First-principles data

| Crystal | Symmetry | Functional | Result |
|---|---|---|---|
| AuGeSb | C2, no. 5 | r²SCAN+rVV10 | mean Bader charge on gold atoms -0.53 e; mean Bader charge on germanium atoms 0.28 e; mean Bader charge on antimony atoms 0.25 e |
| brackebuschite (Pb2MnV2O9H) | - | r²SCAN+U | mean Bader charge on lead atoms 1.54 e; mean Bader charge on manganese atoms 1.89 e; mean Bader charge on vanadium atoms 2.26 e; mean Bader charge on oxygen atoms -1.13 e; mean Bader charge on hydrogen atoms 0.64 e |
| UBe13 | Fm-3c | DFT (r2SCAN) | mean Bader charge on uranium atoms 1.28 e; mean Bader charge on beryllium atoms -0.10 e |
| GaCu3Pt12 | P4/mmm, no. 123 | DFT (r2SCAN) | mean Bader charge on platinum atoms -0.21 e; mean Bader charge on copper atoms 0.51 e; mean Bader charge on gallium atoms 1.03 e |
| ZnCoFeTa | F-43m, no. 216 | DFT (r2SCAN) | mean Bader charge on tantalum atoms 0.96 e; mean Bader charge on iron atoms -0.37 e; mean Bader charge on cobalt atoms -0.56 e; mean Bader charge on zinc atoms -0.03 e |
| In2Eu5Sb6 | Pbam, no. 55 | r²SCAN+rVV10 | mean Bader charge on europium atoms 1.33 e; mean Bader charge on indium atoms 0.29 e; mean Bader charge on antimony atoms -1.20 e |
| Rh2La5 | C2/c, no. 15 | DFT (r2SCAN) | mean Bader charge on lanthanum atoms 0.80 e; mean Bader charge on rhodium atoms -2.01 e |
| Zn5Ni6V | Cmmm, no. 65 | DFT (r2SCAN) | mean Bader charge on vanadium atoms 1.09 e; mean Bader charge on nickel atoms -0.35 e; mean Bader charge on zinc atoms 0.21 e |
| Zn5Ir2RhMg2 | P4/mbm, no. 127 | DFT (r2SCAN) | mean Bader charge on magnesium atoms 1.59 e; mean Bader charge on rhodium atoms -0.55 e; mean Bader charge on iridium atoms -1.73 e; mean Bader charge on zinc atoms 0.17 e |
| Eu2Cl5 | C2/c | r²SCAN+rVV10 | mean Bader charge on europium atoms 1.88 e; mean Bader charge on chlorine atoms -0.75 e |
| Ta4Mn2Si5 | Ibam | DFT (r2SCAN) | mean Bader charge on tantalum atoms 0.92 e; mean Bader charge on manganese atoms 0.31 e; mean Bader charge on silicon atoms -0.85 e |
| Ga2RuHf | P2_1/m, no. 11 | DFT (r2SCAN) | mean Bader charge on hafnium atoms 1.62 e; mean Bader charge on ruthenium atoms -1.18 e; mean Bader charge on gallium atoms -0.22 e |
| SnGaV6 | Amm2, no. 38 | DFT (r2SCAN) | mean Bader charge on vanadium atoms 0.35 e; mean Bader charge on gallium atoms -0.95 e; mean Bader charge on tin atoms -1.16 e |
| PdRuYLa | F-43m, no. 216 | DFT (r2SCAN) | mean Bader charge on lanthanum atoms 1.27 e; mean Bader charge on yttrium atoms 1.58 e; mean Bader charge on ruthenium atoms -1.59 e; mean Bader charge on palladium atoms -1.26 e |
| AuPt2Y | I-4m2, no. 119 | DFT (r2SCAN) | mean Bader charge on yttrium atoms 1.81 e; mean Bader charge on platinum atoms -0.67 e; mean Bader charge on gold atoms -0.46 e |
| RuCs2Cl4F2 | I4/mmm, no. 139 | r²SCAN+rVV10 | mean Bader charge on cesium atoms 0.89 e; mean Bader charge on ruthenium atoms 1.71 e; mean Bader charge on chlorine atoms -0.56 e; mean Bader charge on fluorine atoms -0.64 e |
| Fe2KS3 | Cmcm, no. 63 | DFT (r2SCAN) | mean Bader charge on potassium atoms 0.87 e; mean Bader charge on iron atoms 0.99 e; mean Bader charge on sulfur atoms -0.95 e |
| C12H16Cl2CuN4O8 | P-1, no. 2 | r²SCAN+rVV10 | mean Bader charge on nitrogen atoms -1.23 e; mean Bader charge on hydrogen atoms 0.18 e; mean Bader charge on copper atoms 1.11 e; mean Bader charge on carbon atoms 0.22 e; mean Bader charge on oxygen atoms -1.06 e; mean Bader charge on chlorine atoms 3.32 e |
| Sn2SrS3 | P2_1/c, no. 14 | r²SCAN+rVV10 | mean Bader charge on strontium atoms 1.54 e; mean Bader charge on tin atoms 1.02 e; mean Bader charge on sulfur atoms -1.19 e |
| C12H14Cl4CuF2N2 | P21/c | r²SCAN+rVV10 | mean Bader charge on nitrogen atoms -1.17 e; mean Bader charge on hydrogen atoms 0.27 e; mean Bader charge on copper atoms 1.00 e; mean Bader charge on carbon atoms 0.13 e; mean Bader charge on chlorine atoms -0.65 e; mean Bader charge on fluorine atoms -0.69 e |
| Au2PdIrBa8 | P2/m, no. 10 | DFT (r2SCAN) | mean Bader charge on barium atoms 0.91 e; mean Bader charge on iridium atoms -2.17 e; mean Bader charge on palladium atoms -1.76 e; mean Bader charge on gold atoms -1.69 e |
| Tl2AcSbTe4 | P2/m | r²SCAN+rVV10 | mean Bader charge on thallium atoms 0.46 e; mean Bader charge on actinium atoms 1.87 e; mean Bader charge on antimony atoms 0.69 e; mean Bader charge on tellurium atoms -0.87 e |
| HgYbF4 | P4/mmm, no. 123 | DFT (r2SCAN) | mean Bader charge on ytterbium atoms 2.18 e; mean Bader charge on mercury atoms 0.98 e; mean Bader charge on fluorine atoms -0.79 e |
| MoTl2KCl6 | R-3m, no. 166 | r²SCAN+U+rVV10 | mean Bader charge on potassium atoms 0.87 e; mean Bader charge on thallium atoms 0.77 e; mean Bader charge on molybdenum atoms 1.74 e; mean Bader charge on chlorine atoms -0.69 e |
| Ta2Cu | I4/mcm | DFT (r2SCAN) | mean Bader charge on tantalum atoms 0.58 e; mean Bader charge on copper atoms -1.15 e |
| Fe2CeBa3O8 | P-3m1, no. 164 | r²SCAN+U | mean Bader charge on barium atoms 1.58 e; mean Bader charge on cerium atoms 2.33 e; mean Bader charge on iron atoms 1.75 e; mean Bader charge on oxygen atoms -1.32 e |
| ZnNi3Ti4 | R-3m, no. 166 | DFT (r2SCAN) | mean Bader charge on titanium atoms 1.26 e; mean Bader charge on nickel atoms -1.43 e; mean Bader charge on zinc atoms -0.74 e |
| PdFeKF6 | P312, no. 149 | r²SCAN+U | mean Bader charge on potassium atoms 0.92 e; mean Bader charge on iron atoms 2.13 e; mean Bader charge on palladium atoms 1.32 e; mean Bader charge on fluorine atoms -0.73 e |
| Bi2ZnY6 | P-62m, no. 189 | r²SCAN+rVV10 | mean Bader charge on yttrium atoms 1.16 e; mean Bader charge on zinc atoms -2.64 e; mean Bader charge on bismuth atoms -2.16 e |
| AlMoTiHf | P4mm, no. 99 | DFT (r2SCAN) | mean Bader charge on hafnium atoms 0.99 e; mean Bader charge on titanium atoms 1.07 e; mean Bader charge on molybdenum atoms -1.30 e; mean Bader charge on aluminum atoms -0.75 e |
| TcNa2Br6 | P2_1/c, no. 14 | r²SCAN+rVV10 | mean Bader charge on sodium atoms 0.89 e; mean Bader charge on technetium atoms 1.43 e; mean Bader charge on bromine atoms -0.53 e |
| TbBr | R-3m | r²SCAN+rVV10 | mean Bader charge on terbium atoms 0.73 e; mean Bader charge on bromine atoms -0.73 e |